First-principles data

Formula, Space group, Method, Result
tetragonal MnFePtNi9, "P4mm, no. 99", SevenNet-0 (machine-learned potential), cell volume (Z = 1) 136.9 Å³
AgGa3Al, P63mc, PET-MAD-S 1.6 (machine-learned potential), cell volume (Z = 2) 169.2 Å³; volume per atom 16.92 Å³
zinc-blende GaSb, -, PBE, cell volume (Z = 4) 240.4 Å³; volume per atom 30.05 Å³
rhombohedral La3Au3SbP2H3, "R3, no. 146", SevenNet-0+D3(BJ) (machine-learned potential), cell volume (hexagonal axes) 654.9 Å³; number of atoms in the cell 36
monoclinic Dy2PdGeO6, "C2/c, no. 15", r2SCAN, cell volume 530.8 Å³; number of atoms in the cell 40
La6ThO10(O2), C2/m, r2SCAN, cell volume 597.4 Å³; number of formula units Z 2; volume per atom 15.72 Å³
hexagonal BaCoAs, "P63/mmc, no. 194", PBE, cell volume (6 atoms) 145.4 Å³
C15 ScAl2, -, PBEsol, cell volume (24 atoms) 427.0 Å³; volume per atom 17.79 Å³
orthorhombic Hf3Zr5In2Bi2, "Imm2, no. 44", r2SCAN, cell volume 545.3 Å³; number of formula units Z 2
tetragonal TaW3, "P4/nmm, no. 129", PBEsol, cell volume (Z = 2) 128.7 Å³
rhombohedral CoSn(BO3)2, "R-3, no. 148", r2SCAN+U, cell volume (hexagonal axes) 289.8 Å³; number of formula units Z 3; volume per atom 9.660 Å³
β-NaFeO2-type MgSiN2, -, r2SCAN, cell volume (Z = 4) 169.1 Å³; volume per atom 10.57 Å³
cubic ScNi5, "F-43m, no. 216", r2SCAN, cell volume (24 atoms) 292.3 Å³
Hf2GaB, R3m, r2SCAN, "cell volume (hexagonal axes, 12 atoms) 209.9 Å³"
monoclinic Pd2GeBi, "Cm, no. 8", PBE, cell volume (16 atoms) 311.3 Å³; volume per atom 19.46 Å³
monoclinic TeO2, "C2/c, no. 15", rev-vdW-DF2, cell volume 194.4 Å³; number of atoms in the cell 12